First-principles data

r2SCAN gives Al5CuIrBa (No. 44) an energy above hull of 15 meV/atom, a cohesive energy of 4.41 eV/atom, a states at Fermi level of 0.28 per eV per atom, an unenhanced Sommerfeld coefficient of 5.20 mJ/(mol K²), a density of 5.68 g/cm³ and a formation energy with spin-orbit coupling of -0.527 eV/atom.

r2SCAN gives BiRh4Mg3 (No. 166) an energy above hull of 18 meV/atom, a cohesive energy of 4.12 eV/atom, a states at Fermi level of 0.23 per eV per atom, an unenhanced Sommerfeld coefficient of 4.40 mJ/(mol K²), a density of 9.18 g/cm³ and a formation energy with spin-orbit coupling of -0.441 eV/atom.

r2SCAN gives MnPaH5 (No. 71) an energy above hull of 23 meV/atom, a cohesive energy of 3.31 eV/atom, a states at Fermi level of 0.26 per eV per atom, an unenhanced Sommerfeld coefficient of 4.34 mJ/(mol K²), a density of 8.98 g/cm³ and a formation energy with spin-orbit coupling of -0.270 eV/atom.

PBEsol+DMFT gives AlNi5Se2 (No. 139) an electronic heat capacity coefficient γ of 14.392 mJ/(mol K²).